DFT results

Formula	Symmetry	Functional	Remark	Result
HfZr2C2Te	P63/mmc	r2SCAN meta-GGA	-	total spin moment 0.00 μB/formula unit
Cs4Rb4Au7Br	P-43m	r2SCAN meta-GGA	-	magnetic moment 0.00 μB per formula unit
Rb4Ac3PuTe8	R-3m	r2SCAN+rVV10	-	total magnetic moment 5.00 μB per formula unit
Al3BN4	I-42m	r2SCAN meta-GGA	-	net moment 0.00 μB per formula unit
BaAgP	P63/mmc	DFT (PBE)	-	net moment per formula unit 0.00 μB
D03 LaMg3	-	r2SCAN meta-GGA	-	magnetic moment 0.00 μB per formula unit
Y3PdAl3Si2	P-62m	r2SCAN meta-GGA	-	total spin moment 0.00 μB/formula unit
Ti3Co4	I4/mmm	BEEF-vdW	another spin order may be lower	magnetic moment per formula unit 4.68 μB